First-principles data

r²SCAN predicts that the strontium hafnium cobalt arsenide SrHfCoAs₂ (I4̄m2) has a wavenumber of the lowest-lying optical phonon at the Brillouin zone centre (negative if imaginary) of 81.78 cm-1. r²SCAN gives cesium tin bromide (I4/mcm) a wavenumber of the lowest-lying optical phonon at the Brillouin zone centre (negative if imaginary) of -43.21 cm-1. GGA-PBEsol predicts that the tantalum molybdenum nitride TaMo₂N₃ (Amm2) has a wavenumber of the lowest-lying optical phonon at the Brillouin zone centre (negative if imaginary) of 109.2 cm-1, an electron-phonon interaction constant lambda of 1.021 and an electron mean free path at 300 K of 2.661 nm. r²SCAN predicts that the cesium potassium yttrium chloride Cs₂KYCl₆ (Fm3̄m) has a wavenumber of the lowest-lying optical phonon at the Brillouin zone centre (negative if imaginary) of -40.01 cm-1, an average high-frequency dielectric constant of 2.486, an orientationally averaged refractive index in the long-wavelength limit of 1.577 and a birefringence Δn (ne − no) of 0.000. MACE-MPA-0 (machine-learned potential) gives Ag2CdGeSeTe3 (Cm) (+2% uniaxial strain along [100]) a wavenumber of the lowest-lying optical phonon at the Brillouin zone centre (negative if imaginary) of 31.50 cm-1. r²SCAN predicts that the cesium sodium mercury telluride CsNaHgTe₂ (I4̄m2) has a wavenumber of the lowest-lying optical phonon at the Brillouin zone centre (negative if imaginary) of 41.31 cm-1. HSE predicts that the Zr-Sn compound Zr₃Sn (Pm3̄m) has a wavenumber of the lowest-lying optical phonon at the Brillouin zone centre (negative if imaginary) of 145.6 cm-1. GGA-PBEsol predicts that Zn₂SiSeS₃ (P1) has a wavenumber of the lowest-lying optical phonon at the Brillouin zone centre (negative if imaginary) of 90.21 cm-1. GGA-PBEsol predicts that the W-Pd compound WPd₃ (P6₃/mmc) (cell parameters taken from WRh₃) has a wavenumber of the lowest-lying optical phonon at the Brillouin zone centre (negative if imaginary) of 101.8 cm-1. HSE predicts that SrCd2PbTeSe3 (Pm) has a wavenumber of the lowest-lying optical phonon at the Brillouin zone centre (negative if imaginary) of 32.39 cm-1. r²SCAN gives the La-Cu-Zn compound LaCu₂Zn₂ (I4/mmm) (biaxial ε∥ = +2%, (110) plane) a wavenumber of the lowest-lying optical phonon at the Brillouin zone centre (negative if imaginary) of 88.17 cm-1. LDA gives SnBr2I2 (C2/c) a wavenumber of the lowest-lying optical phonon at the Brillouin zone centre (negative if imaginary) of 20.04 cm-1. MACE-MPA-0 (machine-learned potential) predicts that Ga₅In₃P₂As₆ (R3m) (P = 1 GPa) has a wavenumber of the lowest-lying optical phonon at the Brillouin zone centre (negative if imaginary) of 24.82 cm-1. GGA-PBEsol predicts that the Pd-Cu-In compound Pd₂CuIn (P4/mmm) has a wavenumber of the lowest-lying optical phonon at the Brillouin zone centre (negative if imaginary) of 114.3 cm-1, a ρab (phonon-limited, 300 K) of 8.456 micro-ohm cm, a c-axis electron-phonon resistivity at 300 K of 4.906 micro-ohm cm, an electron-phonon interaction constant lambda of 0.135 and an electron mean free path at 300 K of 27.44 nm. r²SCAN gives Al₅As₂P₃ (R3m) a wavenumber of the lowest-lying optical phonon at the Brillouin zone centre (negative if imaginary) of 64.31 cm-1. rVV10 gives SnZrS₃Te (P3m1) a wavenumber of the lowest-lying optical phonon at the Brillouin zone centre (negative if imaginary) of 22.84 cm-1. LDA gives the Ta-Ni-Cu-Al compound TaNiCuAl (F4̄3m) a wavenumber of the lowest-lying optical phonon at the Brillouin zone centre (negative if imaginary) of 148.7 cm-1. r²SCAN predicts that the barium iron carbide BaFe₂C₂ (I4/mmm) (biaxial ε∥ = +1.5%, (001) plane) has a wavenumber of the lowest-lying optical phonon at the Brillouin zone centre (negative if imaginary) of 87.69 cm-1. LDA gives tin diselenide (I4/mcm) a wavenumber of the lowest-lying optical phonon at the Brillouin zone centre (negative if imaginary) of -52.62 cm-1. PET-OMat-S (machine-learned potential) predicts that the zirconium molybdenum ruthenium silicide Zr₃MoRu₂Si₃ (Amm2) has a wavenumber of the lowest-lying optical phonon at the Brillouin zone centre (negative if imaginary) of 127.9 cm-1. SevenNet-l3i5 (machine-learned potential) gives the Fe-Ni-Pt compound Fe₂Ni₃Pt (P4/mmm) a wavenumber of the lowest-lying optical phonon at the Brillouin zone centre (negative if imaginary) of 81.03 cm-1. r²SCAN gives the Fe-In-Sn compound Fe₃InSn₂ (P6/mmm) (remark: not the ground state; doubtful) a wavenumber of the lowest-lying optical phonon at the Brillouin zone centre (negative if imaginary) of 78.98 cm-1. CHGNet 0.3.0 (machine-learned potential) predicts that silver aluminum selenide (P3m1) has a wavenumber of the lowest-lying optical phonon at the Brillouin zone centre (negative if imaginary) of 17.49 cm-1. HISS predicts that the Sr-Mg-Al compound Sr₂MgAl (P4mm) has a wavenumber of the lowest-lying optical phonon at the Brillouin zone centre (negative if imaginary) of 55.36 cm-1. SevenNet-0 (machine-learned potential) gives the Y-Ir-Ga compound Y₂Ir₂Ga (Immm) a wavenumber of the lowest-lying optical phonon at the Brillouin zone centre (negative if imaginary) of 76.31 cm-1. PET-MAD-S 1.6 (machine-learned potential) gives the hafnium nitride Hf₃N (R3̄c) a wavenumber of the lowest-lying optical phonon at the Brillouin zone centre (negative if imaginary) of 93.45 cm-1. r²SCAN predicts that the vanadium sulfide V₅S₄ (I4/m) has a wavenumber of the lowest-lying optical phonon at the Brillouin zone centre (negative if imaginary) of 192.1 cm-1. BLYP gives AuK₅O₂Se (P4/mmm) a wavenumber of the lowest-lying optical phonon at the Brillouin zone centre (negative if imaginary) of 53.53 cm-1. PET-MAD-S 1.6 (machine-learned potential) predicts that Ir₆SiGe (I4̄2m) (+0.75% [001] uniaxial strain) has a wavenumber of the lowest-lying optical phonon at the Brillouin zone centre (negative if imaginary) of 45.01 cm-1. HSE gives Ga2Al2N3As (P3m1) (at 10 GPa) a wavenumber of the lowest-lying optical phonon at the Brillouin zone centre (negative if imaginary) of 35.17 cm-1. HSE gives the francium silver bromide Fr₄AgBr₃ (Cmmm) a wavenumber of the lowest-lying optical phonon at the Brillouin zone centre (negative if imaginary) of 19.18 cm-1. PET-OMat-S (machine-learned potential) gives TiNbNi2Zn2 (P-3m1) (-2% uniaxial strain along [1-100]) a wavenumber of the lowest-lying optical phonon at the Brillouin zone centre (negative if imaginary) of 89.18 cm-1.